First-principles data

| Compound | Symmetry | Functional | Remark | Total energy with respect to the P-42m-ordered phase [meV/atom] |
|---|---|---|---|---|
| LiAg2TaSe4 | No. 5 | HSE | doubtful: it includes the strain energy of another functional's geometry | 228.1 |